Mo3N2 (R-3m); r2SCAN+rVV10; unit cell volume (hexagonal axes): 167.1 Å³; number of atoms in the cell: 15; volume per atom: 11.14 Å³
RbLuHfO4 (C2/m); DFT (r2SCAN); cell volume V (Z = 4): 447.2 Å³
KCu3S2 (R-3m); vdW-DF-C09; unit-cell volume (hexagonal axes, 18 atoms): 318.3 Å³; volume per atom: 17.69 Å³
PdGaO2 (R-3m); HSE12; cell volume (hexagonal axes, Z = 3): 134.0 Å³; volume per atom: 11.17 Å³